First-principles data

compound  symmetry  method  energy above hull [meV/atom]  cohesive energy [eV/atom]  states at Fermi level [per eV per atom]  unenhanced Sommerfeld coefficient [mJ/(mol K²)]  density [g/cm³]  formation energy with spin-orbit coupling [eV/atom]
WMo  Cmmm  DFT (r2SCAN)  7  6.80  0.46  2.16  14.72  0.006
CuPtTa  P-6m2  DFT (r2SCAN)  50  6.26  0.55  3.87  16.47  -0.416